| compound | symmetry | method | energy above the convex hull [meV per atom] | cohesive energy per atom [eV per atom] | density [g/cm³] |
|---|---|---|---|---|---|
| AgScS2 (silver scandium sulfide) | P-3m1, no. 164 | r2SCAN | 0.0 | 4.63 | 4.68 |